DFT results

ErPSe4 (No. 2); r2SCAN+rVV10; unit cell volume (Z = 2): 318.2 Å³; volume per atom: 26.52 Å³
FePt2Ni (Cmmm); DFT (PBEsol); unit cell volume: 105.6 Å³; number of atoms in the cell: 8
Pt4AlGe3 (Pm); HSE06 hybrid DFT; unit cell volume: 128.0 Å³; number of atoms in the cell: 8
ScTaO4 (scandium tantalate) (No. 115); CHGNet 0.3.0 (machine-learned potential); unit cell volume: 65.01 Å³; number of formula units Z: 1; volume per atom: 10.84 Å³
Hg3AsS4Cl (No. 186); r2SCAN meta-GGA; unit cell volume (18 atoms): 452.5 Å³
Fe3CoNi12 (No. 123); r2SCAN meta-GGA; unit cell volume (16 atoms): 173.1 Å³
MgAu2SiTe4 (No. 121); PET-OMat-S+D3(BJ) (machine-learned potential); unit cell volume (16 atoms): 480.4 Å³; volume per atom: 30.02 Å³
KNaIn2IBr3 (No. 6); r2SCAN meta-GGA; unit cell volume (8 atoms): 285.4 Å³; volume per atom: 35.67 Å³
cubic perovskite barium titanate; HSE06 hybrid DFT; unit cell volume (Z = 1): 62.90 Å³; volume per atom: 12.58 Å³
Fe4PtNi (No. 65); r2SCAN meta-GGA; unit cell volume: 149.3 Å³; number of formula units Z: 2
PdNiTe (No. 62); DFT (PBEsol); unit cell volume (12 atoms): 194.2 Å³; volume per atom: 16.18 Å³
SrCoGe2 (No. 63); r2SCAN meta-GGA; unit cell volume: 310.6 Å³; number of atoms in the cell: 16